First-principles data

Q: What does DFT (r2SCAN) give for Hf2RuGe in #11?
A: The mean distance from the Ru site to its 9 nearest neighbours is 2.755 Å.